Within r2SCAN, VCrRhPt (I-4m2, #119) is found to have a unscreened plasma energy of free electrons of 4.42 eV, a least unscreened plasma energy over polarisations of 4.02 eV, a lowest plasmon of 11.70 eV, a sunlight absorbed by an opaque piece of 37 %, a daylight through a 10 nm film of 12 % and a width of hyperbolic range of 0.00 eV.
Zr2CuN (Cmcm, #63) was studied in r2SCAN, where its unscreened plasma energy of free electrons equals 3.38 eV, its least unscreened plasma energy over polarisations equals 2.72 eV, its lowest plasmon equals 14.99 eV, its plasmonic quality −ε1/ε2 at 633 nm equals 0.20, its sunlight absorbed by an opaque piece equals 44 % and its daylight through a 10 nm film equals 27 %.
DyMo6Se8 (R-3, #148) was studied in r2SCAN, where its unscreened plasma energy of free electrons equals 1.25 eV, its least unscreened plasma energy over polarisations equals 0.83 eV, its lowest plasmon equals 21.16 eV, its sunlight absorbed by an opaque piece equals 60 %, its daylight through a 10 nm film equals 27 % and its width of hyperbolic range equals 0.00 eV.
Ta3Mo2Pt (P4/mmm) was studied in r2SCAN, where its unscreened plasma energy of free electrons equals 4.65 eV, its least unscreened plasma energy over polarisations equals 4.59 eV, its lowest plasmon equals 15.08 eV, its sunlight absorbed by an opaque piece equals 38 %, its daylight through a 10 nm film equals 12 % and its width of hyperbolic range equals 0.00 eV.
Within r2SCAN, LaIrSiH (P4/nmm, #129) is found to have a unscreened plasma energy of free electrons of 3.42 eV, a least unscreened plasma energy over polarisations of 3.25 eV, a lowest plasmon of 15.62 eV, a sunlight absorbed by an opaque piece of 57 %, a daylight through a 10 nm film of 28 % and a width of hyperbolic range of 0.00 eV.
CoPd4Pt4 (I4/mmm, #139) was studied in r2SCAN, where its unscreened plasma energy of free electrons equals 5.81 eV, its least unscreened plasma energy over polarisations equals 5.70 eV, its plasmonic quality −ε1/ε2 at 633 nm equals 0.69, its sunlight absorbed by an opaque piece equals 26 %, its daylight through a 10 nm film equals 18 % and its width of hyperbolic range equals 0.00 eV.
ScB9N (R-3m, #166) was studied in r2SCAN, where its unscreened plasma energy of free electrons equals 2.20 eV, its least unscreened plasma energy over polarisations equals 1.80 eV, its sunlight absorbed by an opaque piece equals 69 %, its daylight through a 10 nm film equals 71 %, its width of hyperbolic range equals 0.00 eV and its mean interband ε2 from 800 to 2500 nm equals 11.
Ba2FeInO6 (Fm-3m, #225) was studied in r2SCAN+U, where its unscreened plasma energy of free electrons equals 1.88 eV, its sunlight absorbed by an opaque piece equals 70 %, its daylight through a 10 nm film equals 80 % and its mean interband ε2 from 800 to 2500 nm equals 9.6.
Zr2C (P42/mnm, #136) was studied in r2SCAN, where its unscreened plasma energy of free electrons equals 3.96 eV, its least unscreened plasma energy over polarisations equals 3.74 eV, its lowest plasmon equals 16.92 eV, its sunlight absorbed by an opaque piece equals 53 %, its daylight through a 10 nm film equals 36 % and its width of hyperbolic range equals 0.00 eV.
Within r2SCAN, ScZrRhCu (F-43m) is found to have a unscreened plasma energy of free electrons of 4.54 eV, a lowest plasmon of 13.20 eV, a plasmonic quality −ε1/ε2 at 633 nm of 0.14, a sunlight absorbed by an opaque piece of 42 %, a daylight through a 10 nm film of 41 % and a mean interband ε2 from 800 to 2500 nm of 40.
AuZr6N4 (Cmcm, #63) was studied in r2SCAN, where its unscreened plasma energy of free electrons equals 3.09 eV, its least unscreened plasma energy over polarisations equals 2.41 eV, its lowest plasmon equals 15.35 eV, its plasmonic quality −ε1/ε2 at 633 nm equals 0.23, its sunlight absorbed by an opaque piece equals 41 % and its daylight through a 10 nm film equals 28 %.
Within r2SCAN, PdAuZn4 (C2/m) is found to have a unscreened plasma energy of free electrons of 8.14 eV, a least unscreened plasma energy over polarisations of 7.74 eV, a lowest plasmon of 12.56 eV, a plasmonic quality −ε1/ε2 at 633 nm of 1.2, a sunlight absorbed by an opaque piece of 24 % and a daylight through a 10 nm film of 34 %.
RhAgSn4 (I4/mcm, #140) was studied in r2SCAN, where its unscreened plasma energy of free electrons equals 3.41 eV, its least unscreened plasma energy over polarisations equals 2.83 eV, its lowest plasmon equals 13.47 eV, its plasmonic quality −ε1/ε2 at 633 nm equals 0.13, its sunlight absorbed by an opaque piece equals 36 % and its daylight through a 10 nm film equals 16 %.
Pd3Cu2As (Cmmm, #65) was studied in r2SCAN, where its unscreened plasma energy of free electrons equals 4.08 eV, its least unscreened plasma energy over polarisations equals 3.64 eV, its plasmonic quality −ε1/ε2 at 633 nm equals 0.43, its sunlight absorbed by an opaque piece equals 36 %, its daylight through a 10 nm film equals 25 % and its width of hyperbolic range equals 0.00 eV.
Nb3Rh (Fm-3m, #225) was studied in r2SCAN, where its unscreened plasma energy of free electrons equals 4.31 eV, its lowest plasmon equals 10.80 eV, its plasmonic quality −ε1/ε2 at 633 nm equals 0.37, its sunlight absorbed by an opaque piece equals 29 %, its daylight through a 10 nm film equals 9 % and its mean interband ε2 from 800 to 2500 nm equals 72.
Within r2SCAN, LaPtAuSi2 (P4/nmm, #129) is found to have a unscreened plasma energy of free electrons of 4.92 eV, a least unscreened plasma energy over polarisations of 3.11 eV, a lowest plasmon of 15.20 eV, a sunlight absorbed by an opaque piece of 46 %, a daylight through a 10 nm film of 30 % and a width of hyperbolic range of 0.00 eV.
YIr4Si2 (P42/mnm, #136) was studied in r2SCAN, where its unscreened plasma energy of free electrons equals 3.72 eV, its least unscreened plasma energy over polarisations equals 3.03 eV, its lowest plasmon equals 21.54 eV, its sunlight absorbed by an opaque piece equals 45 %, its daylight through a 10 nm film equals 18 % and its width of hyperbolic range equals 0.00 eV.
Within r2SCAN, CuGe2As3 (Imm2, #44) is found to have a unscreened plasma energy of free electrons of 1.88 eV, a least unscreened plasma energy over polarisations of 1.00 eV, a lowest plasmon of 17.46 eV, a sunlight absorbed by an opaque piece of 58 %, a daylight through a 10 nm film of 31 % and a width of hyperbolic range of 0.12 eV.
Within r2SCAN, CaCoNiAs2 (I-4m2, #119) is found to have a unscreened plasma energy of free electrons of 3.95 eV, a least unscreened plasma energy over polarisations of 3.86 eV, a lowest plasmon of 17.06 eV, a plasmonic quality −ε1/ε2 at 633 nm of 0.21, a sunlight absorbed by an opaque piece of 47 % and a daylight through a 10 nm film of 37 %.
Eu3CdO (Pm-3m, #221) was studied in r2SCAN+rVV10, where its unscreened plasma energy of free electrons equals 2.92 eV, its lowest plasmon equals 8.08 eV, its sunlight absorbed by an opaque piece equals 52 %, its daylight through a 10 nm film equals 42 % and its mean interband ε2 from 800 to 2500 nm equals 21.
MgTiCuIn (P4mm, #99) was studied in r2SCAN, where its unscreened plasma energy of free electrons equals 4.13 eV, its least unscreened plasma energy over polarisations equals 3.48 eV, its lowest plasmon equals 13.22 eV, its sunlight absorbed by an opaque piece equals 43 %, its daylight through a 10 nm film equals 18 % and its width of hyperbolic range equals 0.00 eV.
SrIr (P63/mmc) was studied in r2SCAN+rVV10, where its unscreened plasma energy of free electrons equals 3.18 eV, its least unscreened plasma energy over polarisations equals 0.96 eV, its lowest plasmon equals 6.12 eV, its sunlight absorbed by an opaque piece equals 56 %, its daylight through a 10 nm film equals 41 % and its width of hyperbolic range equals 0.13 eV.
Within r2SCAN, PdGe2 (Fm-3m, #225) is found to have a unscreened plasma energy of free electrons of 6.83 eV, a lowest plasmon of 17.25 eV, a plasmonic quality −ε1/ε2 at 633 nm of 0.11, a sunlight absorbed by an opaque piece of 33 %, a daylight through a 10 nm film of 17 % and a mean interband ε2 from 800 to 2500 nm of 29.
SrMgSn2 (P4/mmm, #123) was studied in r2SCAN, where its unscreened plasma energy of free electrons equals 6.09 eV, its least unscreened plasma energy over polarisations equals 5.48 eV, its lowest plasmon equals 12.03 eV, its plasmonic quality −ε1/ε2 at 633 nm equals 1.1, its sunlight absorbed by an opaque piece equals 26 % and its daylight through a 10 nm film equals 33 %.